DFT results

- MnNi14Al [P4/mmm]: r²SCAN E_above_hull 23 meV/atom, cohesive energy per atom 4.63 eV per atom, total DOS at the Fermi energy 1.13 per eV per atom, unrenormalised electronic heat capacity coefficient 42.6 mJ/(mol K²), mass density 8.67 g/cc